DFT results

With DFT-r2SCAN, we obtain for Ga3Au4AgCa2 (space group P-4m2, tetragonal) an Im ε_inter at ħω = 3 eV of 4.6 and an Im ε_inter at ħω = 5 eV of 5.9.
With PET-OMAD, harmonic, on a structure that the potential relaxed and DFT didn't, we obtain for CdCl2 (space group R-3m, rhombohedral) (remark: without LO-TO splitting) a highest phonon wavenumber at q = 0 (without LO–TO splitting) of 215 1/cm.
Calculations on In4Rh5Hf (space group P4/mmm, tetragonal) with DFT-r2SCAN yield a Hf–Rh nearest-neighbor distance of 2.76 angstrom and a Rh–In nearest-neighbor distance of 2.77 angstrom.
With r2SCAN+U, we obtain for Na3CoCO7P (space group P2_1, monoclinic) a formation energy from the elements of -2.12 eV atom⁻¹.
With DFT-r2SCAN, we obtain for Mo2InCsO8 (space group P-3m1, trigonal) (in the RbInMo2O8 lattice) a frequency of the lowest Γ-point optical mode (negative values denote imaginary frequencies) of -66.48 1/cm.
Calculations on Pd12MoMg3 (space group P4/mmm, tetragonal) with DFT-r2SCAN yield a (ρλ)_max (worst transport axis) of 27.3 ×10⁻¹⁶ Ω m².
With DFT-r2SCAN, we obtain for the (001) surface of SrLa2Ta2N6 (space group I4/mmm) (ending in N over La, from the bulk band edges) a surface ionization energy of 3.05 eV.
With optPBE-vdW, we obtain for InCuIrHf (space group F-43m, cubic) a volume of 17.2 Å³/atom.
Calculations on PbCuAs (space group P4/nmm, tetragonal) with DFT-r2SCAN yield a net magnetization of 0.00 Bohr magnetons per atom.
With DFT-r2SCAN, we obtain for Sc2PO (space group R-3m) a real part of the dielectric constant at a wavelength of 633 nm of 1.9 and an optical dielectric constant (imaginary part, 633 nm) of 8.1.
Calculations on Ta3Mo2 (space group I4/mmm) with DFT-PBEsol yield an intrinsic resistivity at 300 K of 7.9 μΩ cm.
With DFT-r2SCAN, we obtain for NaI·H2O (space group Pmma) a r2SCAN gap without SOC of 4.31 eV.
Calculations on Ti6Ba2O11N2 (space group Cm, monoclinic) with DFT-r2SCAN yield a Pugh's ratio B/G of 1.96, a longitudinal sound velocity v_L of 7.18 km s⁻¹, a shear sound velocity of 3.96 km s⁻¹, a v_m of 4.41 km s⁻¹, a Debye temp. of 561 K and a minimum lattice thermal conductivity of 1.5 W/(m·K).
Calculations on GaAgCoLa2 (space group P4/mmm, tetragonal) with DFT-r2SCAN yield a volume of 25.3 Å³/atom.
Calculations on MgSb2O6 (space group C2/m, monoclinic) with r2SCAN+D3(BJ) yield a direction-averaged hole mass m_h (harmonic mean) of 3.726 m₀.
With r2SCAN with HSE06 band edges, we obtain for O vacancy in rhombohedral LaOF (space group R-3m) (remark: further charges may be stable) a PL FWHM (300 K, hole capture, initial charge +1) of 0.63 eV.